Calculations on Tl2NpW3O12 (space group R-3m) with r2SCAN+U yield an electric field gradient Vzz at Tl of 1.92 ×10²¹ V/m², an electric field gradient asymmetry η at the thallium nucleus of 0.00, an electric field gradient Vzz at W of -16.9 ×10²¹ V/m² and an electric field gradient asymmetry η at the tungsten nucleus of 0.86.
Calculations on Hf4CO (space group P21/c) with r²SCAN yield a partial DOS of Hf 5d states at EF per eV and Hf atom of 0.39, a partial DOS of C 2p states at EF per eV and C atom of 0.10 and a partial DOS of O 2p states at EF per eV and O atom of 0.041.
Calculations on Fe2Co2PtNi (space group P-3m1, trigonal) with EAM (force field) yield a single-crystal elastic constant C44 of 57.74 GPa, a νH of 0.358, a polycrystalline longitudinal sound velocity of 5.101 km/s, a transverse acoustic velocity vT in polycrystalline form of 2.400 km/s and a θD from elastic constants of 357.0 K.
With r²SCAN, we obtain for Y4CoBi (space group C2/c, monoclinic) a ⟨μ_spin(Co)⟩ within atomic spheres of 1.20 μ_B.